Computed values

In2SbSe5 (P3m1); r2SCAN+rVV10; ρ: 5.74 g cm⁻³; energy above the convex hull of competing phases: 40 meV per atom; cohesive energy: 3.18 eV per atom; N(E<sub>F</sub>): 0.14 per eV per atom
monoclinic ordered WSi<sub>0.75</sub>Ge<sub>0.25</sub> (C2/m); r²SCAN; ρ: 12.44 g cm⁻³; mean NN distance: 2.511 Å; length of lattice vector a: 11.81 Å; b: 6.654 Å; cell parameter along the c axis: 3.144 Å; lattice parameter β (conventional cell): 105.4 °
hexagonal Sc<sub>2</sub>GeN (P6<sub>3</sub>/mmc); r²SCAN; ρ: 4.77 g cm⁻³; energy above the convex hull of competing phases: 97 meV per atom; N(E<sub>F</sub>): 0.27 per eV per atom
orthorhombic Y<sub>2</sub>Ti<sub>3</sub>O<sub>9</sub> (Pna2<sub>1</sub>); r2SCAN+rVV10; ρ: 4.74 g cm⁻³; energy above the convex hull of competing phases: 55 meV per atom; cohesive energy: 7.10 eV per atom
amorphous Fe<sub>67</sub>Ta<sub>18</sub>B<sub>15</sub>; r²SCAN (remark: a learned potential made the glass); mass density: 9.932 g cm⁻³; average CN: 12.19; average bond distance: 2.567 Å; per-atom formation energy: 0.048 eV per atom
amorphous 50Ga<sub>2</sub>O<sub>3</sub>–50In<sub>2</sub>O<sub>3</sub> (mol%); r2SCAN+rVV10 (remark: a learned potential made the glass); mass density: 6.069 g cm⁻³; average number of nearest neighbors per cation: 5.050; average bond distance: 2.034 Å; per-atom formation energy: -1.886 eV per atom
amorphous Ge<sub>31</sub>As<sub>12</sub>Te<sub>47</sub>Se<sub>10</sub>; r2SCAN+rVV10 (remark: a learned potential made the glass); mass density: 5.167 g cm⁻³; modulus of elasticity in tension: 22.326 GPa; average CN: 2.743; average bond distance: 2.597 Å; per-atom formation energy: 0.025 eV per atom
amorphous 75.4In<sub>2</sub>O<sub>3</sub>–24.6ZnO (mol%); r2SCAN+rVV10 (remark: a learned potential made the glass); mass density: 6.79 g cm⁻³
orthorhombic TaVB<sub>2</sub> (Cmcm); PBEsol; ρ: 10.53 g cm⁻³; energy above the convex hull of competing phases: 7 meV per atom; N(E<sub>F</sub>): 0.26 per eV per atom
orthorhombic CuBe<sub>4</sub>O<sub>5</sub> (Ama2); r2SCAN+U; ρ: 4.00 g cm⁻³; energy above the convex hull of competing phases: 33 meV per atom
amorphous Zr42Al30Hf28 oxynitride with 10% N; r2SCAN+rVV10 (remark: a learned potential made the glass); mass density: 6.276 g cm⁻³; modulus of elasticity in tension: 154.996 GPa; average number of nearest neighbors per cation: 5.847; average bond distance: 2.060 Å; per-atom formation energy: -3.341 eV per atom
cubic LiMnTe<sub>2</sub> (Fd-3m); r²SCAN; ρ: 5.49 g cm⁻³; energy above the convex hull of competing phases: 45 meV per atom; cohesive energy: 3.04 eV per atom; N(E<sub>F</sub>): 0.39 per eV per atom
orthorhombic Mn<sub>2</sub>Co<sub>3</sub>Al (Cmmm); r²SCAN; ρ: 7.63 g cm⁻³; energy above the convex hull of competing phases: 35 meV per atom; cohesive energy: 4.30 eV per atom; N(E<sub>F</sub>): 0.36 per eV per atom
amorphous Sb<sub>24</sub>Ge<sub>23</sub>In<sub>15</sub>Te<sub>38</sub>; r2SCAN+rVV10 (remark: a learned potential made the glass); mass density: 5.87 g cm⁻³
SrSc2SiO6 (P-1); r²SCAN; ρ: 3.78 g cm⁻³; energy above the convex hull of competing phases: 74 meV per atom
MnFe2CoAl4 (P4/mmm); r²SCAN; ρ: 5.45 g cm⁻³; energy above the convex hull of competing phases: 26 meV per atom; cohesive energy: 4.27 eV per atom; N(E<sub>F</sub>): 0.42 per eV per atom